Computed values

HSE06+BSE run on GeSSe in P21/c finished: binding energy of the lowest Q = 0 exciton = 0.578 eV, n_BSE(589 nm) = 2.580
HSE06+BSE run on cubic double perovskite strontium aluminum niobate, uniaxial strain ε = +1.5% along [111] finished: binding energy of the lowest Q = 0 exciton = 0.721 eV, n_BSE(589 nm) = 2.197
HSE06+BSE run on MgZn₂F₆ in P3̄1m, no. 162 finished: binding energy of the lowest Q = 0 exciton = 1.546 eV, optical gap (lowest bright exciton) = 6.184 eV, n_BSE(589 nm) = 1.533
HSE06+BSE run on Ca3V2O8 in C2/m finished: binding energy of the lowest Q = 0 exciton = 1.813 eV, optical gap (lowest bright exciton) = 3.968 eV, n_BSE(589 nm) = 2.028 [measured: Ca3V2O8 (R3c): refractive index = 1.89 (single crystal)]